Crystal  Space group  Functional  Remark  Result
ordered Bi2Te2.25S0.75  Pm  rVV10  -  cell volume (20 atoms) 691.9 Å³
Gd-Mn-Co-Pb compound Gd2MnCoPb2  P-4m2  MACE-MPA-0 (machine-learned potential)  -  cell volume (Z = 1) 145.3 Å³; volume per atom 24.22 Å³
ThSiTe  Imm2  r²SCAN+rVV10  -  cell volume (Z = 4) 319.8 Å³
calcium iron silicide CaFe10Si2  P4/nmm  DFT-PBE  -  cell volume 331.2 Å³; number of atoms in the cell 26
Ba4SbTe2Cl  I4/mmm  hybrid DFT (HSE06)  -  cell volume 678.8 Å³; number of formula units Z 2
NaCl-type CuI  -  GFN1-xTB (tight binding)  -  cell volume 194.3 Å³; number of atoms in the cell 8
RuPdSi2  Pmc21  r²SCAN+rVV10  -  cell volume (8 atoms) 111.0 Å³
titanium tantalum zinc carbide TiTa2ZnC2  P6_3/mmc  DFT (r2SCAN)  -  cell volume 155.6 Å³; number of atoms in the cell 12
In4GaAs2Sb3  Cm  PET-MAD-S 1.6 (machine-learned potential)  -  cell volume 621.6 Å³; number of formula units Z 2
cobalt germanide CoGe  Pm-3m  DFT-PBE  -  cell volume (Z = 1) 25.52 Å³
ordered Cs0.5Rb0.5Ag3Te0.5S1.5  Cm  MACE-MPA-0 (machine-learned potential)  -  cell volume (24 atoms) 803.7 Å³
SrLaNS  R3m  PET-MAD-S 1.6 (machine-learned potential)  -  cell volume (hexagonal axes) 268.1 Å³; number of atoms in the cell 12
ordered Ba0.25Sr0.75InP  I4mm  DFT (r2SCAN)  -  cell volume 723.5 Å³; number of atoms in the cell 24; volume per atom 30.15 Å³
Sr16Co7PdMo8O48  P-1  r²SCAN+U  -  cell volume (Z = 1) 999.2 Å³
lithium lanthanum iron oxide LiLa2FeO6  R-3  r²SCANh  not the ground state  cell volume (hexagonal axes, 30 atoms) 334.3 Å³; volume per atom 11.14 Å³
Mg-Ta-Ru-Pt compound MgTaRuPt  F-43m  MACE-MPA-0 (machine-learned potential)  -  cell volume (Z = 4) 251.2 Å³
MnSb2O6  P321  PBE+U  -  cell volume 333.2 Å³; number of atoms in the cell 27
LiCuSbO4  P2/m  DFT (r2SCAN)  -  cell volume (Z = 1) 80.57 Å³; volume per atom 11.51 Å³
lanthanum palladium gallium silicide LaPdGaSi  R3m  optB88-vdW  -  cell volume (hexagonal axes, 12 atoms) 251.0 Å³; volume per atom 20.91 Å³
Cs3CaH5  Immm  r²SCAN+rVV10  -  cell volume 444.2 Å³; number of atoms in the cell 18
Rh-Co-In-Al compound RhCoInAl  F-43m  MACE-MPA-0 (machine-learned potential)  -  cell volume 233.6 Å³; number of atoms in the cell 16; volume per atom 14.60 Å³
CuPO3  R-3  DFT (r2SCAN)  -  cell volume (hexagonal axes, 90 atoms) 1382 Å³
InSb3Te6  Cm  PBE+D3(BJ)  -  cell volume 620.1 Å³; number of atoms in the cell 20; volume per atom 31.00 Å³
lead hafnium oxide PbHfO3  Amm2  MACE-MPA-0 (machine-learned potential)  -  cell volume 146.2 Å³; number of atoms in the cell 10; volume per atom 14.62 Å³